DFT results

Formula, Space group, System, Functional, Remark, Result
tetragonal Ba2CaIn2O6, #139, free holes, r2SCAN + spin-orbit coupling, -, Seebeck coefficient at 600 K (doping 1e+18 per cm³) 633 μV/K; Seebeck coefficient at 600 K (doping 1e+19 per cm³) 435 μV/K; Seebeck coefficient at 600 K (doping 1e+20 per cm³) 243 μV/K; Seebeck coefficient at 600 K (doping 1e+21 per cm³) 95 μV/K
Ba3As2P, P-62m, holes, r2SCAN + spin-orbit coupling, "The undoped crystal's own electrons and holes change the coefficient by 10 μV/K or more up to 10¹⁸ per cm³ at 600 K and up to 10²⁰ at 900 K, and the second set's often at heavier doping and lower temperature too. Those values, of which some even have their sign reversed, hang on the gap, and on giving electrons and holes the same relaxation time. r2SCAN usually makes a gap too narrow. HSE06 gives these bands a gap of 0.91 eV", Seebeck coefficient at 600 K (doping 1e+18 per cm³) 175 μV/K; Seebeck coefficient at 600 K (doping 1e+19 per cm³) 490 μV/K; Seebeck coefficient at 600 K (doping 1e+20 per cm³) 312 μV/K; Seebeck coefficient at 600 K (doping 1e+21 per cm³) 171 μV/K
ErWC2, Pnma, electrons, r2SCAN + spin-orbit coupling, "The undoped crystal's own electrons and holes change the coefficient by 10 μV/K or more up to 10²¹ per cm³ at 300 K, up to 10²¹ at 600 K and up to 10²¹ at 900 K, and the second set's often at heavier doping and lower temperature too. Those values hang on the overlap, and on giving electrons and holes the same relaxation time. r2SCAN can close a real gap", Seebeck coefficient at 600 K (doping 1e+18 per cm³) -3 μV/K; Seebeck coefficient at 600 K (doping 1e+19 per cm³) -3 μV/K; Seebeck coefficient at 600 K (doping 1e+20 per cm³) -3 μV/K; Seebeck coefficient at 600 K (doping 1e+21 per cm³) -1 μV/K
monoclinic ordered In0.5Al0.5F2, #15, n-type carriers, r2SCAN + spin-orbit coupling, -, Seebeck coefficient at 600 K (doping 1e+18 per cm³) -682 μV/K; Seebeck coefficient at 600 K (doping 1e+19 per cm³) -484 μV/K; Seebeck coefficient at 600 K (doping 1e+20 per cm³) -285 μV/K; Seebeck coefficient at 600 K (doping 1e+21 per cm³) -98 μV/K
orthorhombic PbZrS3, #62, free holes, HSE06 + spin-orbit coupling, -, Seebeck coefficient at 600 K (doping 1e+18 per cm³) 625 μV/K; Seebeck coefficient at 600 K (doping 1e+19 per cm³) 427 μV/K; Seebeck coefficient at 600 K (doping 1e+20 per cm³) 235 μV/K; Seebeck coefficient at 600 K (doping 1e+21 per cm³) 75 μV/K
BOS, P1, electrons, HSE06 + spin-orbit coupling, -, Seebeck coefficient at 600 K (doping 1e+18 per cm³) -734 μV/K; Seebeck coefficient at 600 K (doping 1e+19 per cm³) -536 μV/K; Seebeck coefficient at 600 K (doping 1e+20 per cm³) -337 μV/K; Seebeck coefficient at 600 K (doping 1e+21 per cm³) -134 μV/K
cubic ordered Mg0.75Cd0.25Te, #215, n-type carriers, HSE06 + spin-orbit coupling, -, Seebeck coefficient at 600 K (doping 1e+18 per cm³) -366 μV/K; Seebeck coefficient at 600 K (doping 1e+19 per cm³) -182 μV/K; Seebeck coefficient at 600 K (doping 1e+20 per cm³) -77 μV/K
columbite-type ZnV2O6, -, n-type carriers, HSE06 + spin-orbit coupling, -, Seebeck coefficient at 600 K (doping 1e+18 per cm³) -779 μV/K; Seebeck coefficient at 600 K (doping 1e+19 per cm³) -580 μV/K; Seebeck coefficient at 600 K (doping 1e+20 per cm³) -383 μV/K; Seebeck coefficient at 600 K (doping 1e+21 per cm³) -197 μV/K
monoclinic Ag3Rh(PO4)2, #12, n-type carriers, HSE06 + spin-orbit coupling, -, Seebeck coefficient at 600 K (doping 1e+18 per cm³) -541 μV/K; Seebeck coefficient at 600 K (doping 1e+19 per cm³) -347 μV/K; Seebeck coefficient at 600 K (doping 1e+20 per cm³) -186 μV/K; Seebeck coefficient at 600 K (doping 1e+21 per cm³) -110 μV/K
CaNb2O6, Pbcn, electrons, r2SCAN + spin-orbit coupling, "The electrons are so heavy that they may hop rather than move in bands, which the calculation assumes", Seebeck coefficient at 600 K (doping 1e+18 per cm³) -840 μV/K; Seebeck coefficient at 600 K (doping 1e+19 per cm³) -642 μV/K; Seebeck coefficient at 600 K (doping 1e+20 per cm³) -444 μV/K; Seebeck coefficient at 600 K (doping 1e+21 per cm³) -244 μV/K
monoclinic LiBaB3S6, #9, n-type carriers, HSE06 + spin-orbit coupling, -, Seebeck coefficient at 600 K (doping 1e+18 per cm³) -714 μV/K; Seebeck coefficient at 600 K (doping 1e+19 per cm³) -516 μV/K; Seebeck coefficient at 600 K (doping 1e+20 per cm³) -317 μV/K; Seebeck coefficient at 600 K (doping 1e+21 per cm³) -116 μV/K
SrCa(O2)2, C2/m, electrons, HSE06 + spin-orbit coupling, -, Seebeck coefficient at 600 K (doping 1e+18 per cm³) -692 μV/K; Seebeck coefficient at 600 K (doping 1e+19 per cm³) -494 μV/K; Seebeck coefficient at 600 K (doping 1e+20 per cm³) -298 μV/K; Seebeck coefficient at 600 K (doping 1e+21 per cm³) -114 μV/K